r2SCAN+rVV10 run on Ge2TeSe (R3m), at 300 K finished: 100 × F_cubic/F_harmonic at classical thermal displacements = 19, four-phonon percentage of the total scattering rate of heat-carrying phonons = 11, off-diagonal contribution to lattice thermal conductivity in percent = 2